Calculated properties

Within r²SCAN, CuAuZn₆ (P1̄, no. 2) is found to have an elastic constant (C44) of 46.0 GPa, an elastic constant (C55) of 44.7 GPa, an elastic constant (C66) of 44.1 GPa, an elastic constant (C14) of 2.0 GPa, an elastic constant (C15) of -7.7 GPa and an elastic constant (C16) of -4.7 GPa.
Cu₃O₂(BO₃) (P2₁/c, no. 14) was studied in r²SCAN, where its bulk over shear modulus equals 1.81, its longitudinal sound speed equals 5.28 km/s, its transverse sound speed equals 2.98 km/s, its mean sound speed equals 3.31 km/s, its Debye temperature equals 458 K and its minimum lattice thermal conductivity equals 1.3 W/(m K).